Calculated properties

Q: What does PBEsol give for Al1 Co3 Ru1 Ti3 (C222₁) (remark: another spin order may be lower)?
A: The magnetic moment is 1.66 μB/formula unit.

Task: estimate the AM05 result for Ca3Cr2Si3O12 (Ia-3d) (remark: in its own antiferromagnetic order).
Answer: total spin moment per formula unit 0.00 μB

Task: estimate the PBEsol result for Ca1 Mn1 S2 (R3m) (remark: not the ground state).
Answer: net moment per formula unit 5.0 μB

Task: estimate the r2SCAN+U result for O3-LiCrO₂.
Answer: total spin moment 0.00 μB per formula unit

Task: estimate the r2SCAN+rVV10 result for Li1 Sb1 Sr2 Te1 (P6₃/mmc).
Answer: magnetic moment 0.00 μB/formula unit

Task: estimate the PBEsol result for CsCl-type CeTe.
Answer: total magnetic moment 1.32 μB per formula unit

Q: What does r²SCAN give for Co2 Fe2 Ni5 (C2/m)?
A: The total magnetic moment is 13.11 μB per formula unit.

Task: estimate the r2SCAN+U result for Bi7 Cr1 Cu16 O32 (C2).
Answer: net magnetic moment 0.00 μB per formula unit

Task: estimate the r2SCAN+rVV10 result for K3 Nb1 S2 Te2 (Fmm2).
Answer: net magnetic moment 0.00 μB/formula unit

Q: What does r²SCAN give for B1 Ni4 P1 (P4/mmm)?
A: The total spin moment per formula unit is 0.00 μB.

Q: What does r2SCAN+U give for Ga2 Mn3 O8 (C2/m)?
A: The total spin moment per formula unit is 0.00 μB.

Q: What does PBEsol give for Al2 C1 Ce2 Ru2 (C2/m) (remark: another spin order may be lower)?
A: The net moment is 0.88 μB/formula unit.

Q: What does r²SCAN give for cubic LiRhO₂?
A: The net moment per formula unit is 0.00 μB.

Task: estimate the r²SCAN result for Nb6Si5 (Ibam).
Answer: total magnetic moment 0.00 μB per formula unit

Q: What does r²SCAN give for Cu4 La1 Zn1 (P-6m2)?
A: The total magnetic moment per formula unit is 0.00 μB.

Task: estimate the r²SCAN result for Al1 Ga2 Ni3 (P6/mmm).
Answer: net moment 0.00 μB/formula unit